Calculated properties

With r²SCAN + spin-orbit coupling, we obtain for free holes in AsBBa3O3 [No. 194] a highest power factor over relaxation time (300 K) of 24 ×10¹⁰ W/(m K² s) and a highest power factor over relaxation time (600 K) of 38 ×10¹⁰ W/(m K² s). With DFT-r2SCAN, we obtain for Al3Ge2RhScY2 [No. 38] a nearest neighbours (Rh–Al) of 2.60 Å, a nearest neighbours (Al–Ge) of 2.66 Å, a nearest neighbours (Sc–Rh) of 2.73 Å and a nearest neighbours (Y–Rh) of 2.88 Å. Calculations on a vacancy on the cesium sublattice in CsHgLiS2 [No. 67] (growth conditions giving the lowest defect formation energy) with r²SCAN+rVV10 with HSE06 band edges (remark: further charges may be stable) yield a formation energy with Fermi level at valence band top (charge 0) of 1.67 eV and a formation energy with Fermi level at valence band top (charge -1) of 2.42 eV. With DFT-r2SCAN, we obtain for MnFe7 [I4/mmm] (remark: without LO-TO splitting) a highest zone-center phonon frequency of 292 cm-1. Calculations on MnRu2Si [No. 123] with DFT-r2SCAN yield a formation energy of -0.53 eV/atom. With DFT-r2SCAN, we obtain for the (1 3 1) face of Ag2F2O6Se2Zr [No. 64] (terminated by F over SeO2) a tensile surface stress averaged over directions of 0.1 N/m. With DFT (LDA), we obtain for lead(II) oxide [No. 194] (using the BaO cell parameters) a lowest optical phonon at the zone centre (negative if imaginary) of -208.2 cm⁻¹. With DFT-r2SCAN, we obtain for Mg3Pt2Sn2 [P63/mmc] a width of hyperbolic range of 0.00 eV and a mean interband ε2 from 800 to 2500 nm of 34. Calculations on La4MgO13Si3 [No. 173] with DFT-r2SCAN yield a shear modulus of 53 GPa and a Young's modulus of 141 GPa. With DD-RSH-CAM, we obtain for Li on Pr's site in LiPrO2 [P21/c] (remark: further charges may be stable; 4f levels left out) a transition level above valence band (0/-2) of 1.96 eV and a transition level below conduction band (0/-2) of 4.28 eV. With DFT-r2SCAN, we obtain for tetragonal YC2 [I4/mmm] a density of 4.49 g/cm³, a cohesive energy of 6.81 eV/atom and a states at Fermi level of 0.246 per eV per atom. Experimentally, it has a density of 4.58 g/cm³ (X-ray density) and a cohesive energy of 6.81 eV per atom (tetragonal, atomization energy from thermochemical data at 298 K). Calculations on Ba5O12Pu2 [No. 2] with DFT-HSE06 yield a calculated band gap of 3.37 eV. With r²SCAN+rVV10, we obtain for Cd3F8In2 [No. 12] an energy above hull of 127 meV/atom, a cohesive energy of 3.47 eV/atom and a density of 4.85 g/cm³. With r²SCAN + spin-orbit coupling, we obtain for C13H16N2O9 [No. 4] a valence spin splitting of 0.00 meV and a conduction spin splitting of 0.00 meV. Calculations on HfTe2 [P63mc] with r²SCAN+rVV10 yield a layer thickness between outermost nuclei of 3.49 Å, a layer strain when freed of 0.0 %, a layer spacing in the crystal of 6.87 Å and a shortest contact between layers of 4.09 Å. With DFT-r2SCAN, we obtain for Ba12MgAu6 [Im-3] a mean Bader basin volume (Ba) of 39.4 Å³, a mean Bader basin volume (Mg) of 74.4 Å³ and a mean Bader basin volume (Au) of 42.7 Å³. Calculations on F6NiPa [No. 225] with r²SCAN+U yield a sizes of spin moments (with spin-orbit coupling, Ni) of 1.76 μB, a sizes of spin moments (with spin-orbit coupling, Pa) of 0.76 μB and a net spin moment (with spin-orbit coupling) of 2.94 μB per formula unit. Calculations on LaLuO6Y2 [No. 156] with r²SCAN+D3(BJ) yield a lowest optical phonon at the zone centre (negative if imaginary) of 69.92 cm⁻¹, a mean electronic relative permittivity of 4.265, a long-wavelength refractive index (mean over directions) of 2.065 and a birefringence (extraordinary less ordinary index) of -0.039. Calculations on amorphous C0.61H0.39 (mass density 1.654 g cm⁻³) with r²SCAN+rVV10 (remark: a learned potential made the glass) yield a Cahill-Pohl minimum thermal conductivity at 300 K of 1.7 W/(m K), a Cahill-Pohl minimum thermal conductivity at high temperature of 2.4 W/(m K), a longitudinal speed of sound of 8.16 km/s and a transverse speed of sound of 4.48 km/s. Calculations on Y migration by the vacancy mechanism in YF3 (orthorhombic, charge -3) with RPA+ on r²SCAN's orbitals (remark: In 64 sites r2SCAN's value is 2.99 eV, so it may not be converged with the cell's size; not checked against measurements) yield a migration barrier (one hop, over the second shortest distance, 3.85 Å) of 2.86 eV. Calculations on Br3CeCl [No. 12] with r²SCAN+rVV10 (remark: without LO-TO splitting) yield a highest zone-center phonon frequency of 241 cm-1. With DFT-r2SCAN, we obtain for Au5Ba2Sn3 [No. 72] an electrons per atom (filled shells, Ba 5p) of 6.0, a band centre from the Fermi level (filled shells, Ba 5p) of -13.71 eV, an electrons per atom (filled shells, Au 5d) of 9.7, a band centre from the Fermi level (filled shells, Au 5d) of -4.59 eV, an electrons per atom (filled shells, Sn 5s) of 1.7 and a band centre from the Fermi level (filled shells, Sn 5s) of -7.37 eV. With r²SCAN+rVV10, we obtain for C12H10O4S2 [No. 2] a distance to the next valence band of 1.17 eV. Calculations on Ca6InMg [No. 139] with DFT-r2SCAN yield a resistivity times mean free path along worst axis of 22.3 ×10⁻¹⁶ Ω m². Calculations on Ca3GeN3 [No. 148] with DFT-r2SCAN yield an electron Frohlich coupling of 1.38, an electron polaron binding of 88 meV, an electron polaron mass of 1.1 m_e, a hole Frohlich coupling of 1.91, a hole polaron binding of 124 meV and a hole polaron mass of 2.2 m_e. With r²SCAN+rVV10, we obtain for FrGaP [Immm] an interband ε2 (0.5 eV) of 0.00, an interband ε2 (0.75 eV) of 0.87, an interband ε2 (1 eV) of 3.0, an interband ε2 (1.25 eV) of 3.4, an interband ε2 (1.5 eV) of 3.6 and an interband ε2 (2 eV) of 2.3. Calculations on Ba3In2Si3 [No. 63] with DFT-r2SCAN yield an interband ε2 (0.5 eV) of 17, an interband ε2 (0.75 eV) of 12, an interband ε2 (1 eV) of 14, an interband ε2 (1.25 eV) of 14, an interband ε2 (1.5 eV) of 14 and an interband ε2 (2 eV) of 20. Calculations on CrIn2Na3O6 [No. 12] with r²SCAN+U yield an electron mass (along b) of 0.35 m_e, an electron mass (along a) of 0.35 m_e and an electron mass (normal to the ab plane) of 0.47 m_e. Calculations on LiCuF4 [P21/c] with DFT-r2SCAN yield an electron density of states mass of 15 m_e, an effective density of conduction states at 300 K of 1.4e+21 per cm³, a distance to the next conduction band of 0.00 eV, a hole mass of 5.0 m_e, a hole density of states mass of 5.7 m_e and an effective density of valence states at 300 K of 3.4e+20 per cm³. With r²SCAN with HSE06 band edges, we obtain for a strontium self-interstitial in O9P2Sr2Ti [No. 9] (remark: further charges may be stable) a zero phonon line (hole capture at charge +1) of 3.16 eV, a relaxation energy (hole capture at charge +1) of 0.97 eV, a mean phonon energy (hole capture at charge +1) of 89 meV, a lower bound on the Huang Rhys factor (hole capture at charge +1) of 10.9, a classical barrier to nonradiative capture (hole capture at charge +1) of 1.22 eV and an emission peak if radiative (hole capture at charge +1) of 2.18 eV. Calculations on AlBaLaO4 [No. 19] (T/K = 300) with DFT-r2SCAN yield a cubic forces at classical thermal displacements percent of harmonic of 16, a four phonon percent of heat carrying phonons scattering of 6 and a tunnelling percent of conductivity of 17. Calculations on amorphous Pb0.26Al0.17Bi0.12Te0.45O1.595 with r²SCAN+rVV10 (remark: a learned potential made the glass) yield a Cahill-Pohl minimum thermal conductivity at 300 K of 0.48 W/(m K), a Cahill-Pohl minimum thermal conductivity at high temperature of 0.50 W/(m K), a longitudinal speed of sound of 2.78 km/s and a transverse speed of sound of 1.54 km/s.